Q: What does r2SCAN+rVV10 give for monoclinic InSbSe [Cm, monoclinic]?
A: The CV at 50 K is 34.8 J/(mol K), the CV at 100 K is 57.0 J/(mol K), the CV at 200 K is 69.3 J/(mol K), the CV at 298 K is 72.3 J/(mol K), the CV at 600 K is 74.1 J/(mol K) and the CV at 1000 K is 74.7 J/(mol K).